DFT results

Be₄Te₃S (P4̄3m, no. 215)
functional: PBE
remark: doubtful: it includes the strain energy of another functional's geometry
mixing energy relative to BeTe and BeS in the F4̄3m structure: 63.17 meV per atom